Calculated properties

When Hg3Mo8Se16 (R-3m) is calculated with r2SCAN+rVV10, the cell volume V (hexagonal axes, Z = 3) is 1809 Å³ and the volume per atom is 22.33 Å³.
We ran PBE on CePdCdIn (F4̄3m, cubic) and found that its unit cell volume is 360.5 Å³ and its number of atoms in the cell is 16.
We ran r2SCAN+rVV10 on trigonal platinum dibismuthide (P31m, trigonal) and found that its unit-cell volume (9 atoms) is 234.0 Å³.
We ran r2SCAN+rVV10 on Y₂Tl₅O₂ (I4/mmm, tetragonal) and found that its unit cell volume is 412.4 Å³ and its number of atoms in the cell is 18.
When cubic barium metatitanate is calculated with rigid-ion Morse (force field), the unit cell volume is 64.12 Å³, the number of formula units Z is 1 and the volume per atom is 12.82 Å³.
We ran Stillinger-Weber (force field) on ordered Cd₀.₅Zn₀.₅S₀.₇₅Se₀.₂₅ (R3m, rhombohedral) and found that its conventional cell volume (hexagonal axes, 24 atoms) is 553.7 Å³.
When Ca₂WAl (P6₃/m, hexagonal) is calculated with r2SCAN, the cell volume (24 atoms) is 587.8 Å³ and the volume per atom is 24.49 Å³.
We ran PET-OMat-S (machine-learned potential) on RuAsO₄ (I4₁md, tetragonal) and found that its unit cell volume (24 atoms) is 254.4 Å³.
We ran r2SCAN+U on Sr₇Fe₂O₁₀ (R3̄m, rhombohedral) and found that its conventional cell volume (hexagonal axes) is 901.7 Å³ and its number of formula units Z is 3.
When LaRh2Cu3 (P6/mmm) is calculated with r2SCAN, the cell volume V (Z = 1) is 95.94 Å³ and the volume per atom is 15.99 Å³.
We ran optB86b-vdW on BaMgAu2Sn (I-4m2) and found that its unit cell volume (10 atoms) is 253.7 Å³.
When YCo2P2 (P4/nmm) is calculated with r2SCAN, the unit-cell volume (10 atoms) is 137.4 Å³ and the volume per atom is 13.74 Å³.
When Sc₄SnO₈ (C2/m, monoclinic) is calculated with rigid-ion Morse (force field) (remark: doubtful: it relaxed to a cell whose proportions differ from the given one's by over 8%), the volume of the unit cell is 357.4 Å³ and the number of atoms in the cell is 26.
When MgCdPbZnSe₄ (I4̄, tetragonal) is calculated with B1WC, the unit cell volume (16 atoms) is 449.0 Å³.
We ran SevenNet-l3i5 (machine-learned potential) on GaAlO₃ (R3c, rhombohedral) and found that its volume of the conventional unit cell (hexagonal axes) is 281.3 Å³ and its number of formula units Z is 6.
When SiSe₂ (silicon(IV) selenide) (P6₃22, hexagonal) is calculated with N12, the cell volume V is 400.1 Å³ and the number of formula units Z is 4.
When rock-salt baria (Fm3̄m, cubic) is calculated with r2SCAN+D4, the unit cell volume is 169.1 Å³ and the number of formula units Z is 4.
We ran HISS on Zr3Nb3Ir2 (Pmm2) and found that its volume of the conventional unit cell (8 atoms) is 144.9 Å³ and its volume per atom is 18.11 Å³.
When BiVSe4 (Cm) is calculated with SCAN, the unit cell volume (Z = 2) is 303.5 Å³.
When La₂BiAs₃ (Imm2, orthorhombic) is calculated with r2SCAN+rVV10, the unit cell volume is 347.8 Å³, the number of formula units Z is 2 and the volume per atom is 28.98 Å³.
We ran r2SCAN on Ni₄Rh₃Ir₂ (C2/m, monoclinic) and found that its unit cell volume (18 atoms) is 229.1 Å³.
We ran PBEsol on Mo5As2P3 (P-6m2) and found that its unit cell volume is 147.7 Å³ and its number of formula units Z is 1.
When CaYB₄ (P6/mmm, hexagonal) is calculated with HSE06, the volume of the unit cell is 72.89 Å³ and the number of formula units Z is 1.
We ran revPBE+D3 on pyrite-type SiP2 (Pa-3) and found that its unit cell volume is 177.4 Å³ and its number of atoms in the cell is 12.
When InGaAsSb (R3m) is calculated with PBEsol, the cell volume V (hexagonal axes) is 340.9 Å³ and the number of formula units Z is 3.
We ran SG4 on ordered Ag₂Te₀.₅Se₁.₅S (Cm, monoclinic) and found that its unit-cell volume (20 atoms) is 463.1 Å³ and its volume per atom is 23.16 Å³.
When Mn3GeH (Pm-3m) is calculated with r2SCAN, the unit-cell volume is 56.85 Å³, the number of formula units Z is 1 and the volume per atom is 11.37 Å³.
When CoNiSn₂ (Pnnm, orthorhombic) is calculated with PET-OMat-S (machine-learned potential), the conventional cell volume is 138.7 Å³ and the number of atoms in the cell is 8.
When ordered Na₀.₅Li₀.₅CuSe (Immm, orthorhombic) is calculated with PBEsol, the volume of the conventional unit cell is 599.3 Å³ and the number of atoms in the cell is 24.
We ran HSE06 on BaRh₂GeP (I4mm, tetragonal) and found that its unit cell volume is 205.9 Å³ and its number of formula units Z is 2.
When NbMnPt₂ (I4/mmm, tetragonal) is calculated with HSE06 (remark: not the ground state), the cell volume (Z = 2) is 124.5 Å³ and the volume per atom is 15.56 Å³.
When zinc-blende SiGe is calculated with PBEsol, the unit cell volume is 174.7 Å³, the number of formula units Z is 4 and the volume per atom is 21.84 Å³.